First-principles data

Compound; Space group; Functional; Remark; Result
orthorhombic Al2Pt2Co; Imm2, #44; GGA-PBE; -; "unit-cell volume 140.8 Å³; number of atoms in the cell 10"
orthorhombic zinc diselenite (ZnSe2O5); Pbcn, #60; r2SCAN meta-GGA; -; "unit-cell volume 429.7 Å³; number of formula units Z 4"
trigonal ZrTi2HfN4; P3m1, #156; revTPSS; -; "unit-cell volume 85.46 Å³; number of formula units Z 1"
orthorhombic Ni2Zr2H5; Amm2, #38; r2SCAN meta-GGA; -; unit-cell volume (Z = 2) 155.0 Å³
tetragonal PdZrHfMg; P4mm, #99; r2SCAN meta-GGA; -; "unit-cell volume 79.69 Å³; number of atoms in the cell 4"
tetragonal LuLiS2; I4_1/amd, #141; GGA-PBEsol; -; "unit-cell volume (Z = 4) 300.8 Å³; volume per atom 18.80 Å³"
CaMg6Zr; P4/mmm; r2SCAN meta-GGA; -; "unit-cell volume 194.5 Å³; number of atoms in the cell 8"
orthorhombic GaCo2Nb2; Immm, #71; r2SCAN meta-GGA; -; "unit-cell volume 141.6 Å³; number of atoms in the cell 10"
triclinic Ir3GaLa4O12; P-1, #2; r2SCAN meta-GGA; -; "unit-cell volume (Z = 1) 250.8 Å³; volume per atom 12.54 Å³"
tetragonal CaCs2Cl4; I4/mmm, #139; r²SCAN+rVV10; -; "unit-cell volume 487.1 Å³; number of formula units Z 2"
YAg3P; P4mm; TM; -; unit-cell volume (5 atoms) 95.68 Å³
tetragonal bismuth oxyselenide (Bi2O2Se); I4/mmm, #139; HSE06 hybrid DFT; -; "unit-cell volume 183.9 Å³; number of atoms in the cell 10; volume per atom 18.39 Å³"
Cd3SeTe2; P63mc; WC; -; "unit-cell volume 384.4 Å³; number of formula units Z 2"
ZrMnPt2; Pmmm; GGA-PBEsol; not the ground state; "unit-cell volume 61.69 Å³; number of formula units Z 1"
rhombohedral PdCo; R-3m, #166; MACE-MPA-0 (machine-learned potential); -; "unit-cell volume (hexagonal axes) 80.74 Å³; number of atoms in the cell 6; volume per atom 13.46 Å³"
LaH2Br; R-3m; HSE06+D3; -; "unit-cell volume (hexagonal axes, 24 atoms) 449.0 Å³; volume per atom 18.71 Å³"
orthorhombic perovskite rubidium niobate; -; GGA-PBE; -; "unit-cell volume (10 atoms) 145.0 Å³; volume per atom 14.50 Å³"
tetragonal GaAu; I4_1/amd, #141; r2SCAN meta-GGA; -; "unit-cell volume 137.3 Å³; number of formula units Z 4"
cubic V2Tl2O7; Fd-3m, #227; r²SCAN+rVV10; -; "unit-cell volume (Z = 8) 1026 Å³; volume per atom 11.66 Å³"
rhombohedral Sn4Sb2Te; R-3m, #166; r²SCAN+rVV10; -; unit-cell volume (hexagonal axes, 21 atoms) 625.8 Å³
cubic tribarium silicate (Ba3SiO5); P-43m, #215; DFT-LDA; -; "unit-cell volume 156.8 Å³; number of formula units Z 1"
half-Heusler ZrIrAs; F-43m; AM05; -; "unit-cell volume (12 atoms) 224.9 Å³; volume per atom 18.74 Å³"
tetragonal Tl3BaGe; I4mm, #107; GGA-PBEsol; -; "unit-cell volume 298.6 Å³; number of formula units Z 2"
monoclinic CuAgS2; P2_1/c, #14; GGA-PBE; -; unit-cell volume (8 atoms) 157.8 Å³
cubic CoVSi; F-43m, #216; HSE06 hybrid DFT; -; unit-cell volume (12 atoms) 153.0 Å³
tetragonal trimanganese tetroxide (Mn3O4); I4_1/amd, #141; revPBE; -; unit-cell volume (Z = 4) 327.3 Å³
cubic CuLi2Sb; F-43m, #216; WC; -; "unit-cell volume 250.0 Å³; number of atoms in the cell 16; volume per atom 15.63 Å³"
cubic La2PbO4; Fd-3m, #227; GGA-PBEsol; -; unit-cell volume (56 atoms) 1081 Å³
rhombohedral TlK2AsCl6; R3, #146; GGA-PBEsol; -; "unit-cell volume (hexagonal axes) 918.1 Å³; number of atoms in the cell 30; volume per atom 30.60 Å³"
wurtzite gallium(III) arsenide; -; r2SCAN meta-GGA; -; "unit-cell volume 91.09 Å³; number of atoms in the cell 4"
rhombohedral SrGe4; R-3m, #166; r²SCAN+rVV10; -; "unit-cell volume (hexagonal axes) 364.5 Å³; number of formula units Z 3"
orthorhombic GeSiCSn; Pmn2_1, #31; MACE-MPA-0 (machine-learned potential); -; "unit-cell volume 138.7 Å³; number of atoms in the cell 8"